Simulation summary

| Crystal | Space group | Method | Dimensionless Fröhlich parameter α (electrons) | Large electron polaron binding energy [meV] | Electron large-polaron effective mass [mₑ] | Dimensionless Fröhlich parameter α (holes) | Binding energy of the large hole polaron [meV] |
|---|---|---|---|---|---|---|---|
| 2H-CuGaO2 | P63/mmc | r2SCAN meta-GGA | 0.79 | 56.3 | 0.564 | 2.58 | 191.6 |